formula & space group & theory & atomic volume [Å3/atom] \\
\hline
La$_3$Al$_2$GaO$_9$ & P$\bar{3}$m1, trigonal & SevenNet-l3i5 (machine-learned potential) & 11.4 \\
LiNiNbO$_4$ & C2/m, monoclinic & r²SCAN+U & 11.3 \\
LiY$_2$AgO$_4$ & C2, monoclinic & r2SCAN meta-GGA & 13.8 \\
BaAgTeF & P4/nmm, tetragonal & PET-OMAD-S (machine-learned potential) & 24.0 \\